Q: What does r2SCAN+rVV10 shifted to the HSE06 gap give for NpScBr6 (#12)?
A: The energy at which direct absorption first reaches 1 per micrometre is 2.93 eV, the calculated onset–gap separation (E_onset − E_gap) is 0.19 eV, the energy at which direct absorption first reaches 10 per micrometre is 3.08 eV, the linear absorption coefficient (direct transitions, 589 nm) is 0.00 per μm and the maximum theoretical PV efficiency for a 0.5-micrometer-thick absorber (direct absorption only) is 5.1 %.

Task: estimate the HSE03 result for Ba4SbTe2I (#22).
Answer: calculated bandgap 0.72 eV

Q: What does DFT (r2SCAN) give for a LaH2/CdTe (110) Schottky contact?
A: The interfacial energy γ is -0.73 J m⁻².

Task: estimate the DFT (PBEsol) result for wurtzite MgS.
Answer: density ρ 2.08 g/cm3 and decomposition energy ΔE_d (compound minus competing phases) 69 meV per atom
When MgS (cubic, Fm-3m) is measured, the density is 2.68 g/cm³ (theoretical density).

Q: What does r2SCAN+U give for Mn(VO)2(PO4)2·4H2O (I4/m)?
A: The electric field gradient V_zz at P is 0.84 ×10²¹ V/m² and the P quadrupolar asymmetry parameter η_Q is 0.00.

Q: What does r2SCAN+rVV10 give for C14H10ClN3S2 (#4)?
A: The calculated minimum direct band gap is 3.06 eV.

Task: estimate the DFT (r2SCAN) result for Na3B6O10Cl (#19).
Answer: electric field gradient V_zz at Cl -2.82 ×10²¹ V/m², Cl quadrupolar asymmetry parameter η_Q 0.63, magnitude of the Cl quadrupole coupling constant 5.56 MHz and position of the highest-frequency peak in the chlorine NQR spectrum 2.96 MHz

Task: estimate the hybrid DFT (HSE06) result for the S(2p3/2) photoemission peak of CdMg2S3 (#43).
Answer: binding energy E_B (E_VBM = 0) 159.51 eV

Task: estimate the r2SCAN+rVV10 result for Ca2SrTe3 (#71).
Answer: b-axis hole mass m_h,b 0.57 mₑ, effective mass of holes in the a direction 0.64 mₑ and effective mass of holes in the c direction 0.64 mₑ

Task: estimate the hybrid DFT (HSE06) result for Sr6SeTe5 (#12).
Answer: calculated bandgap 2.53 eV

Task: estimate the r2SCAN+U result for NiSrF5 (#14).
Answer: second-order elastic constant C46 -1.1 GPa

Q: What does DFT (r2SCAN) give for CdAuSb (#216)?
A: The wavelength of the reflectance dip is 680 nm and the reflectance at the local minimum of the reflection spectrum is 48 %.

Task: estimate the r2SCAN+U result for V2Nb2MgO8 (#5).
Answer: shear modulus μ 42.4 GPa, Young's modulus of elasticity 111 GPa, negative ratio of transverse to axial strain 0.31, density ρ 4.38 g/cm3, B 80.2 GPa and A^U 1.5

Task: estimate the DFT (r2SCAN) result for Sn8GaLa2 (#123).
Answer: mean net atomic charge of La from Bader analysis 1.30 e, mean net atomic charge of Ga from Bader analysis 0.04 e and mean net atomic charge of Sn from Bader analysis -0.33 e

Q: What does DFT (r2SCAN) give for a (110) slab of Al2Ca3P4 (#15) (terminated by AlP over Ca)?
A: The calculated surface band gap is 1.56 eV.

Task: estimate the hybrid DFT (HSE06) result for an In substitutional on Si in amorphous HfSiO4 (remark: this method missed its lab check; a learned potential made the glass; only 2 of 6 sites gave a value).
Answer: σ[ε_vert(-1→0) − E_VBM] over sites 0.10 eV and σ[ε_vert(-1→-2) − E_VBM] over sites 0.35 eV

Q: What does DFT (r2SCAN) give for In3Rh2Ba4 (#12)?
A: The magnetization M is 0.07 μ_B/atom.

Task: estimate the DFT (r2SCAN) result for Ba2YGaO5 (P21/c).
Answer: bulk modulus 81 GPa

Q: What does r2SCAN+rVV10 give for Gd-155 Mossbauer data on InGdCl6 (#5)?
A: The isomer shift δ at the Gd site referred to a source embedded in SmPd3 is 0.51 mm/s, the quadrupole coupling eQV_zz at the Gd site is 2.47 mm/s, the electric field gradient V_zz at Gd is 5.60 ×10²¹ V/m² and the Gd quadrupolar asymmetry parameter η_Q is 0.29.

Q: What does r2SCAN+rVV10 give for Al2GeSb2 (P21)?
A: The density ρ is 4.41 g/cm3, the decomposition energy ΔE_d (compound minus competing phases) is 47 meV per atom and the cohesive energy E_c is 3.57 eV/atom.

Q: What does DFT (r2SCAN) give for Zn2Rh4ZrGe (#123)?
A: The volume is 14.3 Å³ per atom.

Task: estimate the hybrid DFT (HSE06) result for a random solid solution of B0.067In0.933As (#216).
Answer: calculated energy gap including spin-orbit interaction 0.38 eV

Task: estimate the DFT (r2SCAN) result for AlMg2AgTe4 (#121).
Answer: electronic band gap at the r2SCAN level without SOC 2.35 eV

Q: What does r2SCAN + spin-orbit coupling give for ordered W0.5Mo0.5Se2 (#187) (remark: The undoped crystal's own electrons and holes change the coefficient by 10 μV/K or more up to 10¹⁸ per cm³ at 900 K, and the second set's often at heavier doping and lower temperature too. Those values hang on the gap, and on giving electrons and holes the same relaxation time. r2SCAN usually makes a gap too narrow. HSE06 gives these bands a gap of 1.30 eV)?
A: The undoped conductivity σ divided by scattering time τ at 600 K is 0.00066 ×10¹⁸ per Ω m s and the undoped conductivity σ divided by scattering time τ at 900 K is 0.030 ×10¹⁸ per Ω m s.

Q: What does DFT (r2SCAN) give for HfY3SrN5 (#71)?
A: The volume is 14.5 Å³ per atom.

Q: What does r2SCAN+rVV10 give for C20H22CuO4 (#2)?
A: The spin splitting between the valence band edges is 0.10 eV and the opposite-spin conduction band edge above the CBM is 0.53 eV.

Q: What does DFT (r2SCAN) give for a (001) slab of V2Sr3H2O5 (#71) (terminated by O over Sr, from the bulk band edges)?
A: The surface electron affinity (EA) is 1.23 eV.

Q: What does DFT (PBEsol) give for GaCrInF6 (#5) (remark: doubtful)?
A: The harmonic mean of the directional hole effective masses is 8.094 mₑ.

Q: What does DFT (r2SCAN) give for Ba6Pd2Ag (P-31m)?
A: The electron occupation of the 5p subshell per barium atom is 6.0, the band center ε_5p − E_F of occupied Ba states is -14.43 eV, the electron occupation of the 4d subshell per palladium atom is 9.7, the band center ε_4d − E_F of occupied Pd states is -2.94 eV, the electron occupation of the 4d subshell per silver atom is 9.9 and the band center ε_4d − E_F of occupied Ag states is -5.00 eV.

Task: estimate the r2SCAN+rVV10 result for a (100) slab of NaCl-type PrAs (terminated by PrAs over PrAs).
Answer: change in distance of the outermost Pr atoms from the slab midplane on relaxation -0.10 Å and change in distance of the outermost As atoms from the slab midplane on relaxation 0.01 Å

Task: estimate the DFT (r2SCAN) result for AuAl (Pnma).
Answer: ε′(633 nm) -9.6 and imaginary part of the dielectric function at 633 nm 24

Q: What does r2SCAN+rVV10 give for ordered Ga1.5Al0.5Se3 (#12)?
A: The density ρ is 4.82 g/cm3 and the cohesive energy E_c is 3.61 eV/atom.